Task: estimate the BEEF-vdW result for AuCaSrSb in No. 216 (remark: doubtful).
Answer: effective mass of electrons 0.30 mₑ

Q: What does r2SCAN+rVV10 give for Ni₂Si(001) [Pnma] deposited on LiOH(001) [P4/nmm] (remark: this method failed a lab check: work of separation)?
A: The work of separation (WoS) is 0.493 J/m².

Q: What does DFT-r2SCAN give for AgNdAs₂ in No. 129?
A: The DOS-weighted average of E − EF over occupied As 4p states is -2.53 eV.

Task: estimate the r2SCAN + spin-orbit coupling result for hole transport in SnAg₂SrSe₄ in No. 23 (remark: The undoped crystal's own electrons and holes change the coefficient by 10 μV/K or more up to 10¹⁸ per cm³ at 300 K, up to 10¹⁹ at 600 K and up to 10¹⁹ at 900 K, and the second set's often at heavier doping and lower temperature too. Those values hang on the gap, and on giving electrons and holes the same relaxation time. r2SCAN usually makes a gap too narrow. HSE06 gives these bands a gap of 0.62 eV).
Answer: thermoelectric power (TEP) at 900 K with doping of 1e+18 per cubic centimetre 23 μV/K, thermoelectric power (TEP) at 900 K with doping of 1e+19 per cubic centimetre 134 μV/K and thermoelectric power (TEP) at 900 K with doping of 1e+20 per cubic centimetre 144 μV/K